We ran r²SCAN shifted to the HSE06 gap+SOC on TlK$_{2}$Br$_{3}$ (Immm) and found that its onset of direct absorption at 1 per μm is 3.96 eV, its calculated onset above band gap is 0.03 eV, its onset of direct absorption at 10 per μm is 3.99 eV, its direct absorption at 589 nm is 0.00 per μm and its efficiency of an ideal solar cell 0.5 μm thick by direct absorption is 0.0 %.
We ran r²SCAN+rVV10 shifted to the HSE06 gap on MnLiRbTe$_{2}$ (I-4m2) and found that its onset of direct absorption at 1 per μm is 3.14 eV, its calculated onset above band gap is 0.38 eV, its onset of direct absorption at 10 per μm is 3.41 eV, its direct absorption at 589 nm is 0.00 per μm and its efficiency of an ideal solar cell 0.5 μm thick by direct absorption is 2.9 %.
When Li$_{4}$Br$_{3}$F (Pmn2$_{1}$) is calculated with r²SCAN shifted to the HSE06 gap, the onset of direct absorption at 1 per μm is 6.09 eV, the calculated onset above band gap is 0.12 eV, the onset of direct absorption at 10 per μm is 6.66 eV, the direct absorption at 589 nm is 0.00 per μm and the efficiency of an ideal solar cell 0.5 μm thick by direct absorption is 0.0 %.
When TaOBr3 (C2/m) is calculated with r²SCAN+rVV10 shifted to the HSE06 gap, the onset of direct absorption at 1 per μm is 3.46 eV, the calculated onset above band gap is 0.08 eV, the onset of direct absorption at 10 per μm is 3.69 eV, the direct absorption at 589 nm is 0.00 per μm and the efficiency of an ideal solar cell 0.5 μm thick by direct absorption is 1.4 %.